r2SCAN+rVV10 run on P42/nmc ZrO2(001) on Cmcm Ca3VN3(100) finished: work of separation = 1.53 J/m2, closest atomic contact across the interface = 2.05 angstrom, dipole-induced potential shift at the interface = 1.80 eV
r2SCAN+rVV10 run on film of MoSe2(0001) [P63/mmc] on RuP2(010) [Pnnm] finished: work of separation = 0.42 J/m2, closest atomic contact across the interface = 3.17 angstrom, dipole-induced potential shift at the interface = -0.22 eV
r2SCAN+rVV10 run on film of Ti2InN(0001) [P63/mmc] on V5Si3(101) [I4/mcm] finished: work of separation = 4.49 J/m2, closest atomic contact across the interface = 2.39 angstrom, contact potential difference (CPD) = 0.51 eV
r2SCAN+rVV10 run on film of Y3Ge5(011) [Fdd2] on CrN(100) [Fm-3m] (remark: this method failed a lab check: work of separation) finished: work of separation = 1.49 J/m2
r2SCAN+rVV10 run on film of CuInSe2(101) [I-42d] on InGaO3(0001) [P63/mmc] finished: work of separation = 0.809 J/m2, closest atomic contact across the interface = 2.02 angstrom, dipole-induced potential shift at the interface = 0.337 eV
r2SCAN+rVV10 run on P63/mmc Cr2AlC(0001) on Fm-3m LaN(100) (remark: this method failed a lab check: work of separation) finished: work of separation = 2.29 J/m2
r2SCAN+rVV10 run on Rh(111) deposited on zircon-structured HfSiO4(101) (remark: this method failed a lab check: a work of adhesion's change between two substrates) finished: work of separation = 1.39 J/m2, W_adh (upper limit 2 × metal surface energy) = 1.39 J/m2, contact angle (CA) = 119 degrees
r2SCAN+rVV10 run on film of Ba3P4(100) [Fdd2] on MoSe2(0001) [P63/mmc] finished: work of separation = 0.223 J/m2, closest atomic contact across the interface = 2.90 angstrom, dipole-induced potential shift at the interface = -1.21 eV
r2SCAN+rVV10 run on Fm-3m Pt(111) on P63/mmc Cd(0001) finished: work of separation = 2.85 J/m2, closest atomic contact across the interface = 2.64 angstrom, contact potential difference (CPD) = 1.97 eV
r2SCAN+rVV10 run on film of TeO2(100) [P41212] on La2SiO5(10-1) [P21/c] finished: work of separation = 0.76 J/m2, closest atomic contact across the interface = 2.14 angstrom, dipole-induced potential shift at the interface = -0.18 eV
r2SCAN+rVV10 run on Fm-3m PbF2(110) on C2/m SrBi2O4(100) finished: work of separation = 0.399 J/m2, closest atomic contact across the interface = 2.90 angstrom, dipole-induced potential shift at the interface = 0.502 eV
r2SCAN+rVV10 run on film of WN(10-10) [P-6m2] on AlSb(100) [F-43m], lattice match 2 (remark: this method failed a lab check: work of separation) finished: work of separation = 0.741 J/m2
r2SCAN+rVV10 run on Na(110) deposited on β-YF3-structured YF3(010) (remark: this method failed a lab check: a work of adhesion's change between two substrates) finished: work of separation = 0.340 J/m2, W_adh (upper limit 2 × metal surface energy) = 0.344 J/m2, contact angle (CA) = 71.9 degrees
r2SCAN+rVV10 run on film of Sr2Nb2O7(010) [Cmc21] on HgCdTe2(100) [P-4m2] [zincblende (110)] finished: work of separation = 0.23 J/m2, closest atomic contact across the interface = 3.21 angstrom, dipole-induced potential shift at the interface = 0.20 eV
r2SCAN+rVV10 run on Pm-3m SrMg(100) on Fm-3m ThSe(100) finished: work of separation = 0.98 J/m2, closest atomic contact across the interface = 3.04 angstrom, contact potential difference (CPD) = 0.11 eV
r2SCAN+rVV10 run on film of Ca(110) [Fm-3m] on Ni5Ge3(100) [C2] finished: work of separation = 2.61 J/m2, closest atomic contact across the interface = 2.65 angstrom, contact potential difference (CPD) = -1.89 eV
r2SCAN+rVV10 run on film of NaF(100) [Fm-3m] on CaMg2Sb2(0001) [P-3m1] finished: work of separation = 0.450 J/m2, closest atomic contact across the interface = 2.03 angstrom, dipole-induced potential shift at the interface = -2.05 eV
r2SCAN+rVV10 run on film of Sc2C(01-11) [P-3m1] on AgInO2(01-12) [R-3m] (remark: this method failed a lab check: work of separation) finished: work of separation = 5.07 J/m2
r2SCAN+rVV10 run on film of Cu(110) [Fm-3m] on InGaAs2(100) [P-4m2] [zincblende (110)] (remark: this method failed a lab check: work of separation) finished: work of separation = 1.73 J/m2
r2SCAN+rVV10 run on film of YAg(100) [Pm-3m] on Cu(100) [Fm-3m], lattice match 3 finished: work of separation = 2.98 J/m2, closest atomic contact across the interface = 2.91 angstrom, contact potential difference (CPD) = -1.13 eV
r2SCAN+rVV10 run on film of NaNO3(10-14) [R-3c] on InTaO4(110) [P2/c] finished: work of separation = 0.737 J/m2, closest atomic contact across the interface = 2.25 angstrom, dipole-induced potential shift at the interface = -1.39 eV
r2SCAN+rVV10 run on film of TiW(111) [Fd-3m] [bcc (111)] on Ni2Si(100) [Pnma] finished: work of separation = 5.28 J/m2, closest atomic contact across the interface = 2.46 angstrom, contact potential difference (CPD) = -1.30 eV
r2SCAN+rVV10 run on film of GdNbO4(010) [C2/c] on Y2MoO6(010) [C2/c] finished: work of separation = 2.47 J/m2, closest atomic contact across the interface = 2.26 angstrom, dipole-induced potential shift at the interface = -0.114 eV
r2SCAN+rVV10 run on film of Ba2SnO4(001) [I4/mmm] on Ag3PO4(100) [P-43n] finished: work of separation = 0.926 J/m2, closest atomic contact across the interface = 2.19 angstrom, dipole-induced potential shift at the interface = -2.31 eV